Simulation summary

At the r²SCAN level, tetragonal Ir9V2Ti (space group P4/mmm) shows a bulk modulus of 338 GPa. According to PBEsol, Zr2InAl (space group I-4m2) has a bulk modulus of 104 GPa.